Crystal & Space group & Case & Method & Density of states within about 0.2 eV of the Fermi level [states/eV per atom] & Spin polarisation near the Fermi level [%] & Largest spin moment on one atom [μB] & Drude plasma energy (mean over directions) [eV] & Drude plasma energy (in the basal plane) [eV] & Drude plasma energy (along c) [eV] \\
\hline
Ti$_3$Ni$_2$ & P-3m1, No. 164 & keeping the Al$_3$Ni$_2$ lattice & PBEsol & 1.470 & -0.72 & 0.304 & 3.893 & 3.569 & 4.472 \\